GaCu₂BaGe (P4/nmm, No. 129) / r2SCAN / mean Bader basin volume (Ba) 24.7 Å³ / mean Bader basin volume (Cu) 17.0 Å³ / mean Bader basin volume (Ga) 19.4 Å³ / mean Bader basin volume (Ge) 22.4 Å³